DFT results

Within r²SCAN, MgRuIn2 (Cmcm, No. 63) is found to have an E_hull of 81 meV/atom, a cohesion energy of 3.32 eV/atom, a DOS at E_F of 0.25 per eV per atom, a Sommerfeld constant without mass enhancement of 2.36 mJ/(mol K²) and a ρ of 7.52 g/cc. Within r²SCAN, Ti3BiTe (P21/m, No. 11) is found to have an E_hull of 35 meV/atom, a cohesion energy of 4.18 eV/atom, a DOS at E_F of 0.58 per eV per atom, a Sommerfeld constant without mass enhancement of 6.80 mJ/(mol K²), a ρ of 7.34 g/cc and a formation energy with SOC of -0.437 eV/atom. Within r²SCAN, WRh2Pt (I4/mmm) is found to have an E_hull of 44 meV/atom, a cohesion energy of 6.38 eV/atom, a DOS at E_F of 0.75 per eV per atom, a Sommerfeld constant without mass enhancement of 7.04 mJ/(mol K²), a ρ of 16.77 g/cc and a formation energy with SOC of -0.240 eV/atom. Ba2AgAl7 (P-4m2, No. 115) was studied in r²SCAN, where its E_hull equals 20 meV/atom, its cohesion energy equals 3.48 eV/atom, its DOS at E_F equals 0.35 per eV per atom, its Sommerfeld constant without mass enhancement equals 8.4 mJ/(mol K²) and its ρ equals 4.02 g/cc. La2Zn12Al5 (R-3m) was studied in r²SCAN, where its E_hull equals 38 meV/atom, its cohesion energy equals 2.55 eV/atom, its DOS at E_F equals 0.32 per eV per atom, its Sommerfeld constant without mass enhancement equals 14.4 mJ/(mol K²) and its ρ equals 6.22 g/cc. Within r²SCAN, La2Mg3Cu9 (C222) is found to have an E_hull of 38 meV/atom, a cohesion energy of 3.56 eV/atom, a DOS at E_F of 0.42 per eV per atom, a Sommerfeld constant without mass enhancement of 14.0 mJ/(mol K²) and a ρ of 6.59 g/cc. Ta4Nb3W (Pmna, No. 53) was studied in r²SCAN, where its E_hull equals 25 meV/atom, its cohesion energy equals 7.40 eV/atom, its DOS at E_F equals 1.14 per eV per atom, its Sommerfeld constant without mass enhancement equals 21.44 mJ/(mol K²), its ρ equals 13.92 g/cc and its formation energy with SOC equals -0.008 eV/atom. Within r²SCAN, Ba2Ag5Au12 (R-3m, No. 166) is found to have an E_hull of 22 meV/atom, a cohesion energy of 3.44 eV/atom, a DOS at E_F of 0.22 per eV per atom, a Sommerfeld constant without mass enhancement of 9.9 mJ/(mol K²), a ρ of 13.61 g/cc and a formation energy with SOC of -0.303 eV/atom.